First-principles data

| formula | space group | functional | magnetic moment [μB per formula unit] |
|---|---|---|---|
| orthorhombic LiNiO4Rh | Imma | r2SCAN+U | 0.00 |